First-principles data

r2SCAN+rVV10 predicts that LaYSe2 [R-3m] has an EFG Vzz (La) of -2.16 ×10²¹ V/m², an EFG asymmetry parameter η at the La site of 0.00, a La quadrupolar coupling magnitude of 10.7 MHz, a highest pure quadrupole resonance frequency of lanthanum of 2.30 MHz, an EFG Vzz (Y) of 0.11 ×10²¹ V/m² and an EFG asymmetry parameter η at the Y site of 0.00.

r²SCAN gives the nickel aluminum germanide Ni15AlGe4 [P4/mmm, #123] an EFG Vzz (Al) of -0.05 ×10²¹ V/m², an EFG asymmetry parameter η at the Al site of 0.00, an Al quadrupolar coupling magnitude of 0.189 MHz and a highest pure quadrupole resonance frequency of aluminum of 0.057 MHz.